First-principles data

When amorphous 48.5HfO2·32SiO2·16.5SrO·3.1Al2O3 is calculated with r2SCAN meta-GGA (remark: a learned potential made the glass), the ε_s is 11.863.

We ran r2SCAN meta-GGA on amorphous 29In2O3·51.6SnO2·19.4WO3 (remark: a learned potential made the glass) and found that its ε_s is 15.520.

When amorphous 88.3SiO2·11.7Al2O3 is calculated with r2SCAN meta-GGA (remark: a learned potential made the glass), the ε_s is 4.255.

When amorphous 65.9HfO2·12.8Al2O3·9.1Sc2O3·12.2MgO is calculated with r2SCAN meta-GGA (remark: a learned potential made the glass), the ε_s is 17.550.

We ran r2SCAN meta-GGA on amorphous Hf0.64La0.25Zr0.11O1.058N0.545 (remark: a learned potential made the glass) and found that its ε_s is 23.782.

We ran r2SCAN meta-GGA on amorphous 72.6HfO2·19.1Y2O3·8.3Al2O3 (remark: a learned potential made the glass) and found that its ε_s is 17.898.

We ran r2SCAN meta-GGA on amorphous Al56B44 oxynitride with 39% N (remark: a learned potential made the glass) and found that its ε_s is 7.363.

We ran r2SCAN meta-GGA on amorphous (In2O3)0.661(Ga2O3)0.125(ZnO)0.214 (remark: a learned potential made the glass) and found that its ε_s is 15.319.

When amorphous (In2O3)0.351(ZnO)0.486(SnO2)0.162 is calculated with r2SCAN meta-GGA (remark: a learned potential made the glass), the ε_s is 14.981.

We ran r2SCAN meta-GGA on amorphous Ga9Ge6Si18Se67 (remark: a learned potential made the glass) and found that its ε_s is 7.293.

When amorphous Sb46Se54 is calculated with r2SCAN meta-GGA (remark: a learned potential made the glass), the ε_s is 28.364.

We ran r2SCAN meta-GGA on amorphous 90.1SiO2·6B2O3·3.8Al2O3 (remark: a learned potential made the glass) and found that its ε_s is 3.942.

When amorphous 95.3SiO2·4.7B2O3 is calculated with r2SCAN meta-GGA (remark: a learned potential made the glass), the ε_s is 3.747.

When amorphous Ti56Hf44 oxide is calculated with r2SCAN meta-GGA (remark: a learned potential made the glass), the ε_s is 24.863.

When amorphous Si55N14H31 (at.%, 1.885 g/cc) is calculated with r2SCAN meta-GGA (remark: a learned potential made the glass), the ε_s is 8.595.

We ran r2SCAN meta-GGA on amorphous Ge22Se53Te25 (remark: a learned potential made the glass) and found that its ε_s is 11.133.

We ran r2SCAN meta-GGA on amorphous 64Ta2O5·36Al2O3 (remark: a learned potential made the glass) and found that its ε_s is 14.988.

When amorphous Al0.63Si0.31Ca0.06O0.666N0.64 is calculated with r2SCAN meta-GGA (remark: a learned potential made the glass), the ε_s is 9.121.

We ran r2SCAN meta-GGA on amorphous Hf48Zr29La23 oxide (remark: a learned potential made the glass) and found that its ε_s is 21.074.

We ran r2SCAN meta-GGA on amorphous 46B2O3·54SrO (remark: a learned potential made the glass) and found that its ε_s is 8.113.

When amorphous 63SnO2·32ZnO·5ZrO2 is calculated with r2SCAN meta-GGA (remark: a learned potential made the glass), the ε_s is 14.133.

When amorphous Al63Ge20Si17 oxide is calculated with r2SCAN meta-GGA (remark: a learned potential made the glass), the ε_s is 7.882.

When amorphous Si52C20N28 (2.580 g/cc) is calculated with r2SCAN meta-GGA (remark: a learned potential made the glass), the ε_s is 10.876.

When amorphous 68.7ZnO·17.5In2O3·10.8SnO2·3Ga2O3 is calculated with r2SCAN meta-GGA (remark: a learned potential made the glass), the ε_s is 13.606.

We ran r2SCAN meta-GGA on amorphous 58.8HfO2·19Nb2O5·11.8La2O3·10.5SiO2 (remark: a learned potential made the glass) and found that its ε_s is 18.6.

When amorphous 70.7SiO2·10.5Li2O·18.8MgO is calculated with r2SCAN meta-GGA (remark: a learned potential made the glass), the ε_s is 5.325.

When amorphous 37GeO2·36TiO2·27SiO2 is calculated with r2SCAN meta-GGA (remark: a learned potential made the glass), the ε_s is 8.770.

We ran r2SCAN meta-GGA on amorphous 52.4GeO2·19Nb2O5·28.6SiO2 (remark: a learned potential made the glass) and found that its ε_s is 7.93.

We ran r2SCAN meta-GGA on amorphous Si13Sb24Te63 (remark: a learned potential made the glass) and found that its ε_s is 27.273.

We ran r2SCAN meta-GGA on amorphous Hf0.95Al0.05O0.828N0.765 (remark: a learned potential made the glass) and found that its ε_s is 25.274.